Crystal & Space group & Method & Result \\
\hline
Pt3Cu2 & P-3m1 & DFT (PBEsol) & lowest zone-centre optic mode frequency (negative when imaginary) 38.66 cm-1 \\
ordered ScSe0.2Te0.8 & R-3m & MS-PBEl & volume per atom 24.7 A^3/atom \\